| crystal | symmetry | case | method | calculated VBM–CBM gap [eV] |
|---|---|---|---|---|
| CaLa2Ga2 | P4/mbm | - | r2SCAN | 0.00 |
| Bi0.75Sc0.25VO4 | I41/amd | random solid solution | HSE06 | 3.93 |
| Ra(OH)2·H2O | P21/m | - | HSE06 | 5.64 |
| Fe3Ni3Ir2 | Immm | - | HSE06 | 0.00 |